Formula  Space group  Case  Method  Remark  Result
Mg10Ag12CdPb  C2/m  -  PET-OMat-S (machine-learned potential)  -  polycrystalline transverse sound velocity 1.769 km s⁻¹; Debye temperature ΘD from the average sound velocity 221.5 K
monoclinic HfO2  -  silicon–strontium complex (SiHf–SrHf)  HSE06  the host may rearrange around Si_Hf–Sr_Hf(0)  net spin moment at charge 0 0 Bohr magnetons
Ti3Ta3Ir2  R32  -  r2SCAN  -  modulus of elasticity in shear 93.7 GPa; modulus of elasticity in tension 246 GPa; lateral contraction ratio ν 0.31; ρ_calc 13.7 g/cm³; hydrostatic bulk modulus 220 GPa; elastic anisotropy index Aᵁ 0.30
Ni3Bi2  P-3m1  -  r2SCAN+rVV10  -  3d-projected electron count per Ni site in the occupied bands 8.9; mean energy of the filled nickel 3d states measured from the Fermi level -1.85 eV; 6s-projected electron count per Bi site in the occupied bands 1.9; mean energy of the filled bismuth 6s states measured from the Fermi level -11.09 eV; 6p-projected electron count per Bi site in the occupied bands 3.3; mean energy of the filled bismuth 6p states measured from the Fermi level -3.28 eV
fibrous red P  P-1  (-111) surface, ending in 12 P over P, from the bulk band edges  HSE06  -  surface EA 3.64 eV
Mo2Ru5SiB2  P4/mbm  -  r2SCAN  -  modulus of elasticity in shear 183 GPa; modulus of elasticity in tension 460 GPa; lateral contraction ratio ν 0.26; ρ_calc 10.2 g/cm³; hydrostatic bulk modulus 317 GPa; elastic anisotropy index Aᵁ 0.09
NiSi2(111)/monolayer SnO contact  -  -  r2SCAN+rVV10  -  rigid work of separation 0.699 J/m^2; interlayer spacing at the contact 2.37 angstrom; contact work function 4.65 eV; change in vacuum level upon adsorption of the 2D material -0.823 eV
Bi3GaO6  Cmc21  -  r2SCAN  has imaginary modes; without LO-TO splitting  top zone-centre optical mode 634 cm-1
amorphous Sb32S68  -  -  r2SCAN+rVV10  a learned potential made the glass; this method failed its lab check; its conductivities tend to be low  vibrational thermal conductivity at 600 K in the Allen–Feldman model 0.204 W/m·K
Co5CuIn6  Cmmm  -  r2SCAN  doubtful  G_Hill 56.55 GPa; VRH Young's modulus 146.4 GPa; isotropic Poisson ratio (VRH) 0.294; vL (polycrystal) 4.545 km s⁻¹; polycrystalline transverse sound velocity 2.454 km s⁻¹; Debye temperature ΘD from the average sound velocity 327.6 K
Pd5TeSe12  C2/m  -  r2SCAN+rVV10  -  N_4d(EF) of Pd in states/(eV·Pd atom) 0.15; N_5s(EF) of Te in states/(eV·Te atom) 0.026; N_5p(EF) of Te in states/(eV·Te atom) 0.046; N_4p(EF) of Se in states/(eV·Se atom) 0.16
L21 Ni2TiIn  -  -  r2SCAN  metallic, and in good metals electrons carry most of the heat  carrier thermal conductivity at room temperature according to the Wiedemann–Franz law 13 W/m·K; Pugh's ductility index (B/G) 3.20; longitudinal sound velocity vL 5.28 km s⁻¹; shear sound velocity 2.48 km s⁻¹; average sound speed v_avg 2.79 km s⁻¹; Debye temp. 345 K; κ_min 0.98 W/m·K
Y4Ni2Zn3  P2/m  -  r2SCAN  -  elastic tensor component C11 121 GPa; elastic tensor component C12 38.7 GPa; elastic tensor component C13 44.6 GPa; elastic tensor component C22 98.5 GPa; elastic tensor component C23 55.5 GPa; elastic tensor component C33 110 GPa
HgZn3STe3  Amm2  -  MACE-MPA-0 (machine-learned potential)  -  lowest optical-branch frequency at the BZ center (negative for an imaginary mode) 18.71 cm-1
tetragonal MgH2(110)/hexagonal WSe2(0001) interface  -  -  r2SCAN+rVV10  -  separation work 0.259 J/m^2; minimum distance across the interface d_min 2.80 angstrom; dipole potential step across the interface 0.0388 eV
LiZr3Ir4  I4/mmm  -  r2SCAN  -  abs. cross section per particle volume (small sphere in water, 400–700 nm) 14 μm²/μm³; abs. cross section per particle volume (small sphere in water, 700–1350 nm) 4.3 μm²/μm³